CdZn (Pm-3m) by PET-OMat-S (machine-learned potential) -> cell volume V 39.71 Å³, number of formula units Z 1
In2AsSb (P3m1) by r2SCAN+D4 -> cell volume V 125.9 Å³, number of formula units Z 1
rhombohedral AlVC₂ (R3̄m, no. 166) by PW91 -> cell volume V (hexagonal axes) 112.5 Å³, number of formula units Z 3
rhombohedral In₂Sb₂Al₃As₇ (R3m, no. 160) by GGA-PBEsol -> cell volume V (hexagonal axes) 1141 Å³, number of atoms in the cell 42, volume per atom 27.17 Å³
CoAsS4 (C2/m) by r2SCAN+rVV10 -> cell volume V 217.7 Å³, number of formula units Z 2, volume per atom 18.14 Å³
cubic Na₃SbS₄ by PET-OMAD-S+D3(BJ) (machine-learned potential) -> cell volume V 333.8 Å³, number of atoms in the cell 16
trigonal InGaAl₂N₄ (P3m1, no. 156) by PET-MAD-S 1.6 (machine-learned potential) -> cell volume V 95.24 Å³, number of atoms in the cell 8
monoclinic Pb₇Sn₃ (C2/m, no. 12) by PET-OMat-S (machine-learned potential) -> cell volume V (Z = 2) 617.8 Å³